DFT results

Formula; Space group; Method; Remark; Result
orthorhombic tridymite (O2Si); #20; MACE-MPA-0 (machine-learned potential); -; "cell volume V (Z = 8) 379.2 Å³; volume per atom 15.80 Å³"
TaTiCo10; Pmmm; r2SCAN; doubtful; cell volume V (12 atoms) 138.7 Å³